{"formula": "Mg4S2SeTe", "sg": "I-42m", "xc": "DFT (LDA)", "cell volume V (16 atoms) [Å³]": 410.7}
{"formula": "Ca1 Ga1 Ge1", "sg": "#187", "xc": "DFT-r2SCAN", "cell volume V [Å³]": 66.60, "number of formula units Z": 1}
{"formula": "Pb1 Pd1 Rh1 Sc1", "sg": "#216", "xc": "DFT-PBEsol", "cell volume (16 atoms) [Å³]": 277.6}
{"formula": "Cu3 La1 Se3", "sg": "#162", "xc": "DFT-HSE06", "unit cell volume (Z = 2) [Å³]": 301.7, "volume per atom [Å³]": 21.55}
{"formula": "Ge1 Lu3 O24 V7 W1", "sg": "#1", "xc": "DFT-HSE06", "unit-cell volume [Å³]": 419.4, "number of formula units Z": 1}
{"formula": "marcasite-type RuSb2", "xc": "DFT-PBEsol", "cell volume [Å³]": 126.0, "number of formula units Z": 2}
{"formula": "Nb1 S8 Ta2 V1", "sg": "#25", "xc": "r2SCAN+D3(BJ)", "volume of the conventional unit cell [Å³]": 231.0, "number of atoms in the cell": 12}
{"formula": "B1 H4 Na1 O4", "sg": "#5", "xc": "DFT-r2SCAN", "unit cell volume (Z = 2) [Å³]": 156.2}
{"formula": "Al3 O6 Rh1", "sg": "#14", "xc": "r2SCAN+rVV10", "cell volume (Z = 4) [Å³]": 395.2}
{"formula": "Au2 Ho1", "sg": "#139", "xc": "RPBE", "cell volume V (6 atoms) [Å³]": 129.8, "volume per atom [Å³]": 21.63}
{"formula": "Al5 Co2 Hf4", "sg": "#10", "xc": "DFT-r2SCAN", "volume of the conventional unit cell (Z = 1) [Å³]": 190.0}
{"formula": "At6 Fr2 Gd1 K1", "sg": "#225", "xc": "r2SCAN+rVV10", "unit cell volume [Å³]": 2138, "number of formula units Z": 4}